First-principles data

Ga2RhY5 (#55) by DFT (r2SCAN) => interband contribution to ε2 at 0.5 eV 65, interband contribution to ε2 at 0.75 eV 36, interband contribution to ε2 at 1 eV 33, interband contribution to ε2 at 1.25 eV 28, interband contribution to ε2 at 1.5 eV 22, interband contribution to ε2 at 2 eV 18
Sc8PdGa2 (C2/m) by DFT (r2SCAN) => energy above the hull (EAH) 79 meV atom⁻¹, E_coh 4.22 eV atom⁻¹, density 4.24 g/cc
La2Au4Zn3Ga (P-4m2) by DFT (r2SCAN) => L* value 83, color coordinate a* 1, colour coordinate b* 2, C* (CIELAB color) 2
Ag5CrGa5Mn4Te15 (#8) by DFT (r2SCAN) => formation energy -0.37 eV atom⁻¹
Hf4Se10Ta (#164), neutral Hf(Se) defect (site 3 of 5), 45-atom host supercell by r²SCAN+D3(BJ)-ATM => density of states N(E) averaged over approximately EF ± 0.4 eV 0.377 states/eV per atom
Bi2Sb2Se3Te3 (#160), holes in the valence band by HSE06 + SOC => Seebeck coefficient at 600 K and a carrier concentration of 1e+20 cm⁻³ 167 μV/K
GaNiO3 (#146) by r²SCAN+U => maximum on-site magnetic moment 1.65 μ_B, volume magnetization μ0M 0.25 T, lowest energy among non-FM spin configurations, referenced to FM 3 meV per magnetic atom
NbP2 (niobium diphosphide) (#36), (010) facet by DFT (r2SCAN) => γ_surf 1.09 J/m^2